Computed values

r2SCAN with HSE06 band edges predicts that a H_{i} center in Zn2Si2AsP3 in C2 (growth conditions giving the lowest defect formation energy) has a ΔEf(q = +1) with the Fermi energy at the VBM of 0.79 eV and a ΔEf(q = -1) with the Fermi energy at the VBM of 3.08 eV.

r²SCAN predicts that HfTaMn4 in P-6m2 has an E_f of -0.14 eV per atom.

r²SCAN gives Ti2Fe2CoPtAl2 in P-4m2 an E_f of -0.60 eV per atom.

r2SCAN+U gives K2CeMnO4 in P2/m a largest spin magnetic moment in an atom-centered sphere of 4.30 Bohr magnetons.

HSE gives Ti3Al5 in Pmm2 a calculated Eg of 0.00 eV.

r²SCAN predicts that a Te_{S} center in LiCNS in Pnma (1 out of 16) has an energy of substitution of 1.49 eV.

a dielectric-dependent hybrid + spin-orbit coupling gives PbHfO3/Ba0.5Sr0.5HfO3 on Ba0.5Sr0.5HfO3(001) (remark: this method failed a lab check: barrier for electrons) a conduction band offset ΔEc (positive if lower in PbHfO3) of 1.567 eV.

GGA-PBEsol predicts that Ba2SrO3 in Immm (+3% strain along the [010] axis, no transverse cell relaxation) (remark: without LO-TO splitting) has a top zone-centre optical mode of 325 cm⁻¹.

HSE predicts that CsRbCuBr4 in P21/m has a calculated minimum direct energy gap of 1.57 eV.

r²SCAN gives ZrRuIrAl in F-43m a volume of 15.5 A^3/atom.

r2SCAN+rVV10 predicts that amorphous SiO2-Al2O3-ZrO2 (25 mol% Al2O3 and 8.8 mol% ZrO2, balance SiO2) (remark: a learned potential made the glass; this method failed its lab check; its conductivities tend to be low) has a harmonic (Allen-Feldman) thermal conductivity at 600 K of 1.12 W/m·K.

r²SCAN gives ordered Rb0.75Na0.25Pb in Cmcm a r2SCAN gap without SOC of 0.52 eV.